Calculations on Ti6HfAl [P-6m2] with MS-PBEl yield a unit-cell volume (8 atoms) of 142.4 Å³ and a volume per atom of 17.80 Å³.
Calculations on Sr2ZrGeO6 [Fm-3m, no. 225] with MACE-MPA-0 (machine-learned potential) yield a unit-cell volume of 514.6 Å³, a number of formula units Z of 4 and a volume per atom of 12.87 Å³.
With PET-OMAD-S (machine-learned potential), we obtain for Ca2NiN2 [C2/m, no. 12] a unit-cell volume (Z = 4) of 293.6 Å³.
With TM, we obtain for HfTi2IrAu2Al3 [Amm2, no. 38] a unit-cell volume of 299.7 Å³, a number of atoms in the cell of 18 and a volume per atom of 16.65 Å³.
With DFT (PBEsol), we obtain for ordered Hf0.5Ti0.5O2 [C2/m, no. 12] a unit-cell volume (24 atoms) of 302.4 Å³.
Calculations on AsSI [C2/m] with DFT-LDA yield a unit-cell volume of 306.1 Å³ and a number of formula units Z of 4.
With PET-OMat-S (machine-learned potential), we obtain for AuAgZn6 [R-3m, no. 166] a unit-cell volume (hexagonal axes) of 374.7 Å³, a number of atoms in the cell of 24 and a volume per atom of 15.61 Å³.
Calculations on monoclinic Cu2GeS3 with HISS yield a unit-cell volume of 442.1 Å³, a number of formula units Z of 4 and a volume per atom of 18.42 Å³.